Simulation summary

Within r²SCAN+rVV10, K3AuBi2 (C2/c) is found to have a principal EFG component Vzz at the Bi site of -73.6 ×10²¹ V/m², a η of the EFG at Bi of 0.99, an absolute value of the nuclear quadrupole coupling constant of bismuth of 751 MHz and a highest-frequency Bi NQR line of 115 MHz. Sr2Mn2Sb2O (P63/mmc) was studied in HSE06, on the structure from r²SCAN+rVV10, of the electrons alone, at long wavelengths, where its index of refraction (n) equals 2.920 and its optical birefringence equals 0.400. Cs2SrThO4 (P2/m) was studied in r2SCAN, where its electron DOS effective mass equals 0.72 mₑ, its effective density of states for electrons at T = 300 K equals 1.5e+19 cm^-3, its ΔE to next CB equals 0.17 eV, its hole mass equals 1.6 mₑ, its m*_DOS,h equals 3.3 mₑ and its VB effective density of states at 300 K equals 1.5e+20 cm^-3. Within PBEsol+DMFT, Co4Zn (I4/m) (external pressure of 4 GPa) is found to have a calculated bandgap of 0.00 eV. Within r2SCAN, Sr3Pt2Zn3 (Cmcm) is found to have a bulk modulus B of 48 GPa. Within r²SCAN+rVV10, Rb2SrBe2H8 (R-3m) is found to have an electron effective mass of 0.74 mₑ. Ga4SnS7 (Pmn2_1) was studied in DD-r²SCANH with spin-orbit coupling, where its DD-r²SCANH Eg(min. direct) − Eg(fundamental) equals 0.16 eV. Eu(SCN)2 (C2/c) was studied in r2SCAN, where its Pugh ratio (K/G) equals 1.67, its vl equals 3.89 km s⁻¹, its transverse elastic wave velocity vt equals 2.25 km s⁻¹, its Debye-averaged speed of sound equals 2.50 km s⁻¹, its T_Debye equals 281 K and its minimal lattice thermal conductivity (k_min) equals 0.67 W m⁻¹ K⁻¹.